Simulation summary

Calculations on TlCe2CuS4 (space group Cmcm) with r2SCAN yield an average QTAIM atomic volume of Tl of 30.8 Å^3, an average QTAIM atomic volume of Ce of 20.4 Å^3, an average QTAIM atomic volume of Cu of 13.9 Å^3 and an average QTAIM atomic volume of S of 29.4 Å^3. With r²SCAN+rVV10, we obtain for RbTe6 (space group C2/c) an average QTAIM atomic volume of Rb of 27.0 Å^3 and an average QTAIM atomic volume of Te of 37.3 Å^3. With r²SCAN+U, we obtain for Mn2FeGaO6 (space group P1) an average QTAIM atomic volume of Mn of 7.9 Å^3, an average QTAIM atomic volume of Fe of 7.9 Å^3, an average QTAIM atomic volume of Ga of 7.3 Å^3 and an average QTAIM atomic volume of O of 11.8 Å^3. Calculations on YbAg2Si2 (space group I4/mmm) with r2SCAN yield an average QTAIM atomic volume of Yb of 16.4 Å^3, an average QTAIM atomic volume of Ag of 19.2 Å^3 and an average QTAIM atomic volume of Si of 18.9 Å^3.